Calculated properties

Q: What does BLYP give for K2Mn(SO4)2·2H2O (No. 2)?
A: The ΔEf is -1.4 eV per atom.
As measured, K2Mn(SO4)2(H2O)2 (phase not stated) has a formation enthalpy of -743.7 kcal/mol (298 K).

Q: What does r2SCAN+rVV10 give for CsAuSe (No. 63)?
A: The ΔEf is -0.9 eV per atom.

Q: What does optB86b-vdW give for HfRuGe (No. 62) (remark: doubtful: it includes the strain energy of another functional's geometry)?
A: The ΔEf is -0.7 eV per atom.

Task: estimate the PBEsol result for In6GaAsP2Sb4 (No. 8).
Answer: ΔEf -0.1 eV per atom

Q: What does r2SCAN give for V2Rh6Ir (No. 12)?
A: The ΔEf is -0.3 eV per atom.

Task: estimate the r2SCAN result for Ni2RhTe2 (No. 11).
Answer: ΔEf -0.2 eV per atom

Task: estimate the r2SCAN result for Ta2VW5 (No. 139).
Answer: ΔEf -0.1 eV per atom

Task: estimate the r2SCAN+rVV10 result for Rb4Ce3US8 (No. 166).
Answer: ΔEf -2.0 eV per atom

Q: What does r2SCAN give for VNi4Al5 (No. 123)?
A: The ΔEf is -0.6 eV per atom.

Task: estimate the r2SCAN result for Mg7Zn5 (C2/m).
Answer: ΔEf 0.0 eV per atom

Q: What does PBEsol+SOC give for Ge3Sn (No. 164)?
A: The ΔEf is 0.0 eV per atom.

Q: What does r2SCAN+U give for CuVF4 (No. 18)?
A: The ΔEf is -2.5 eV per atom.